Calculated properties

## YMo3N6 in P6_3/mcm, #193
DFT-r2SCAN results
total spin moment per formula unit: 0.00 μB

## ScCu5Ga7 in Imm2, #44
DFT-r2SCAN results
total spin moment per formula unit: 0.00 μB